| Crystal | Space group | Method | Remark | Result |
|---|---|---|---|---|
| orthorhombic HfNi$_2$O$_4$ | Cmcm | r2SCAN+U | - | total spin moment 0.00 μB/formula unit |
| CeMoN3 | R-3c | r2SCAN | the magnetic order is undecided | total spin moment 0.4 μB/formula unit |
| monoclinic Be$_2$P$_2$O$_7$ | C2/m | r2SCAN+rVV10 | - | magnetic moment 0.00 μB/formula unit |
| In2C | P-3m1 | r2SCAN | - | net moment 0.00 μB/formula unit |
| monoclinic Fe$_3$La$_2$O$_7$ | P2$_1$ | r2SCAN | - | net moment per formula unit 0.00 μB |
| monoclinic Ta$_2$La$_2$O$_7$Br$_2$ | C2/m | HSE06 | - | net magnetic moment 0.00 μB per formula unit |
| orthorhombic MgSeO$_3$ | Pnma | r2SCAN | - | magnetic moment 0.00 μB per formula unit |
| cubic TaBaO$_3$ | Pm$\bar{3}$m | r2SCAN+rVV10 | - | total magnetic moment 0.00 μB/formula unit |
| monoclinic MnLuOTe$_2$ | C2/m | v2-sregTM | another spin order may be lower | net magnetic moment per f.u. 4.04 μB |
| Y2Ni12As7 | P-6 | r2SCAN+rVV10 | - | net magnetic moment 0.00 μB/formula unit |
| Sc$_2$MgS$_4$ thiospinel | - | r2SCAN | - | total magnetic moment per formula unit 0.00 μB |
| tetragonal In$_2$ZnSe$_4$ | P$\bar{4}$2m | r2SCAN+rVV10 | - | M$_{tot}$ 0.00 μB per formula unit |